Calculations on MoCo<sub>2</sub>Ir (Cmcm) with r²SCAN yield an average Bader charge of Mo of 0.91 e, an average Bader charge of Co of 0.02 e and an average Bader charge of Ir of -0.95 e.
Calculations on Sr<sub>2</sub>CuAu<sub>4</sub>Ga<sub>3</sub> (P-4m2) with r²SCAN yield an intraband plasma frequency of 5.13 eV, a Fermi velocity v<sub>F</sub> (rms) of 6.89 ×10⁵ m/s, a product of electrical resistivity ρ and carrier mean free path λ of 13.9 ×10⁻¹⁶ Ω m², a lowest Drude plasma frequency of 4.26 eV, a Drude plasma energy (maximum over directions) of 5.52 eV and a ρλ product along the best axis of 11.8 ×10⁻¹⁶ Ω m².
Calculations on holes in 4H-ZnSe (P63mc) with r²SCAN+SOC yield a max. power factor/τ (T = 300 K) of 6.0 ×10¹⁰ W/(m K² s) and a max. power factor/τ (T = 600 K) of 14 ×10¹⁰ W/(m K² s).
Calculations on SrRuHgH<sub>6</sub> (R3m) with OFR2 yield a ΔE<sub>f</sub> of -0.2 eV per atom.